Simulation summary

formula, space group, case, theory, result
BiNiO3 (bismuth nickelate), R3, temperature: 600 K, r2SCAN+U, lattice thermal conductivity 2.7 W/(m K); isotopically pure lattice thermal conductivity 2.7 W/(m K); lattice thermal conductivity in 100 nm grains 2.0 W/(m K); lattice thermal diffusivity 0.83 mm²/s; isochoric heat capacity 3.19 MJ/(m³ K); heat capacity weighted anharmonic linewidth percent of frequency 5.4
Ti2V2SnC3, P63/mmc, -, r2SCAN, computed band gap 0.00 eV